r2SCAN gives Si on C's site next to Ti on Si's site in 4H-SiC (space group P63mc) a binding energy for (Si_C-Ti_Si)[1+] formed from Si_C[1+] + Ti_Si[0] (energy released on pairing) of 0.64 eV, a binding energy for (Si_C-Ti_Si)[0] formed from Si_C[0] + Ti_Si[0] (energy released on pairing) of 0.34 eV and a binding energy for (Si_C-Ti_Si)[1−] formed from Si_C[0] + Ti_Si[1−] (energy released on pairing) of 0.53 eV.
HSE06 predicts that a nickel-for-vanadium substitution in SrVO2(SeO3)F (space group Pbca, #61) has a (3−/2−) defect level above the top of the valence band of 4.02 eV and a (3−/2−) defect level below the bottom of the conduction band of 0.47 eV.
r2SCAN+U gives calcium manganese vanadium oxide (Ca2MnVO7) (space group Cm, #8) a K/μ of 2.59, a longitudinal wave velocity of 6.23 km s⁻¹, a sound velocity v_T (shear mode) of 3.14 km s⁻¹, a mean sound velocity v_m of 3.52 km s⁻¹, a Debye characteristic temperature of 430 K and a minimum lattice thermal conductivity of 1.2 W/m·K.
PBEsol+DMFT at 600 K with a fixed double counting predicts that yttrium nickel germanide (Y3Ni6Ge2) (space group Im-3m, #229) has a magnetic-ion share of the DMFT DOS at the gap edge where that share is smaller (0 if gapless or if a wide band sets the gap) of 0.00 %.
r2SCAN gives yttrium aluminum telluride (Y7Al2Te2) (space group Imm2, #44) a bulk modulus B of 58 GPa.
r2SCAN gives MgRh3In2 intermetallic (space group P-3m1, #164) a length of lattice vector a of 4.481 Å, a lattice constant c of 5.474 Å, a mass density of 9.813 g/cc and an average nearest-neighbor distance ⟨d_NN⟩ of 2.717 Å.
r2SCAN + SOC predicts that CaZnSn intermetallic (space group P63mc, #186) (remark: The undoped crystal's own electrons and holes change the coefficient by 10 μV/K or more up to 10²⁰ per cm³ at 300 K, up to 10²⁰ at 600 K and up to 10²⁰ at 900 K, and the second set's often at heavier doping and lower temperature too. Those values, of which some even have their sign reversed, hang on the overlap, and on giving electrons and holes the same relaxation time. r2SCAN can close a real gap) has an intrinsic Seebeck coefficient at 300 K with DOS scattering of -2 μV K⁻¹, an intrinsic Seebeck coefficient at 600 K with DOS scattering of 6 μV K⁻¹ and an intrinsic Seebeck coefficient at 900 K with DOS scattering of 13 μV K⁻¹.
r2SCAN gives BaBAsO5 (space group P3121) (at 300 K) a frequency below which phonons contribute 90% of κ_L in 100 nm grains of 641 cm-1.
r2SCAN + SOC predicts that cadmium beryllium sulfide (Cd3BeS4) (space group I-42m, #121) has a SOC-induced split-off energy of the valence band of 0.059 eV, a spin-orbit-induced spin splitting in the valence band of 0.00 meV and a spin splitting of the conduction band of 0.00 meV.
HSE06+BSE gives Sr2SH2 (space group P-3m1, #164) (fixed Ba2SH2 cell) an E_b (lowest direct exciton) of 0.819 eV, a spectral position of the lowest-energy bright exciton of 3.335 eV and a refractive index n at 589 nm with electron-hole interaction of 2.247.
r2SCAN gives NiCu4Al5 intermetallic (space group C2/m, #12) a Bader volume averaged over Ni sites of 19.7 Å3, a Bader volume averaged over Cu sites of 18.0 Å3 and a Bader volume averaged over Al sites of 8.5 Å3.
LDA predicts that the (11-20) surface of α-Ga2O3 (space group R-3c) (7.5 Å film) (remark: doubtful: it includes the strain energy of another functional's geometry) has a surface energy of 1.8 J m-2.
r2SCAN+rVV10 with HSE06 band edges gives a selenium vacancy in Hg2CdTe2Se (space group Cmc21, #36) (Δμ at the growth limit of lowest defect ΔH_f) (remark: further charges may be stable) an energy of formation for net charge +2 with the electron chemical potential at the VBM of 0.75 eV and an energy of formation for net charge 0 with the electron chemical potential at the VBM of 1.11 eV.
r2SCAN+rVV10 predicts that the (112) surface of KTl3In4Te8 (space group P422) has a surface energy of 0.6 J m-2.
r2SCAN predicts that gadolinium rhodium silicide (GdRh3Si2) (space group P6/mmm, #191) has an interband imaginary permittivity ε″ at 3 eV of 9.8 and an interband imaginary permittivity ε″ at 5 eV of 6.9.
MACE-MPA-0 (machine-learned potential) predicts that Ti3In5 (space group Pmmm) has a V/N of 20 Å³ per atom.
r2SCAN predicts that scandium zirconium oxide (Sc4Zr3O12) (space group P1, #1) has an elastic stiffness constant C11 of 272 GPa, an elastic stiffness constant C12 of 153 GPa, an elastic stiffness constant C13 of 156 GPa, an elastic stiffness constant C22 of 285 GPa, an elastic stiffness constant C23 of 141 GPa and an elastic stiffness constant C33 of 284 GPa.
r2SCAN+rVV10 predicts that the (110) surface of Te (space group C2/m) (ending in Te over Te and Te) has a Te surface-atom displacement along the outward normal, referenced to the slab center of -0.01 Å.
r2SCAN predicts that K3VO2(SO4)2 (space group P21, #4) has an elastic stiffness constant C11 of 47.0 GPa, an elastic stiffness constant C12 of 13.6 GPa, an elastic stiffness constant C13 of 13.6 GPa, an elastic stiffness constant C22 of 43.5 GPa, an elastic stiffness constant C23 of 12.6 GPa and an elastic stiffness constant C33 of 43.1 GPa.
r2SCAN predicts that Nb3V2Ru intermetallic (space group Cmmm, #65) has a Ru quadrupolar coupling constant C_Q (absolute value) of 64.3 MHz and a position of the highest-frequency peak in the ruthenium NQR spectrum of 19.3 MHz.
r2SCAN+rVV10 predicts that Fr4BrCl3 (space group Cmmm) has a V/N of 46 Å³ per atom.
HSE06 predicts that (NH4)3Zr2(SO4)F9·2H2O (space group C2/m, #12) has a calculated bandgap of 6.3 eV.
r2SCAN+rVV10 gives amorphous Si66Y23P11 oxide (remark: a learned potential made the glass) a ρ of 2.91 g/cc.
r2SCAN gives monoclinic NaN3 a nitrogen 2p occupation number per atom of 3.3 and a mean energy of the filled nitrogen 2p states measured from the valence band edge of -4.21 eV.
r2SCAN gives rubidium palladium fluoride (Rb2PdF4) (space group P4/mmm, #123) a Bader partial charge averaged over Rb sites of 0.91 e, a Bader partial charge averaged over Pd sites of 1.02 e and a Bader partial charge averaged over F sites of -0.71 e.
r2SCAN shifted to the HSE06 gap gives Y3Ag3TeS8 (space group R-3m, #166) a real part of the refractive index at 589 nm with the electric field perpendicular to c of 3.20 and a refractive index at 589 nm for light polarized along c of 2.84.
r2SCAN gives the (112) surface of Sc2Mg2PtAuZn2 (space group P-4m2) (ending in Sc2Mg2PtAuZn2 over Sc2Mg2PtAuZn2) a Mg surface-atom displacement along the outward normal, referenced to the slab center of 0.07 Å, a Pt surface-atom displacement along the outward normal, referenced to the slab center of -0.23 Å and an Au surface-atom displacement along the outward normal, referenced to the slab center of -0.18 Å.
PET-OMAD-S (machine-learned potential) predicts that Mo6SnPb intermetallic (space group Pm-3, #200) has a V/N of 17 Å³ per atom.
rev-vdW-DF2 gives Ta2ZnBr2Cl4 (space group C2/m, #12) a formation energy referenced to the C2/m phases of Ta2ZnBr6 and Ta2ZnCl6 of 14.40 meV/atom.
HSE06 + SOC predicts that n-type carriers in sodium lanthanum titanium oxide (NaLaTiO4) (space group P4/nmm, #129) has a 300 K Seebeck coefficient when doped to 1e+18 carriers per cubic centimeter of -562 μV K⁻¹, a 300 K Seebeck coefficient when doped to 1e+19 carriers per cubic centimeter of -364 μV K⁻¹, a 300 K Seebeck coefficient when doped to 1e+20 carriers per cubic centimeter of -167 μV K⁻¹ and a 300 K Seebeck coefficient when doped to 1e+21 carriers per cubic centimeter of -26 μV K⁻¹.
PBEsol gives scandium lithium selenide (ScLiSe2) (space group R3m, #160) a reciprocal of the direction-averaged inverse hole effective mass of 0.360 mₑ, a C11 of 90.95 GPa, a C12 of 28.48 GPa, a C13 of 19.49 GPa and a C33 of 95.14 GPa.
PET-MAD-S 1.6 (machine-learned potential) gives Cs2HgSe (space group Fm-3m) a V/N of 40 Å³ per atom.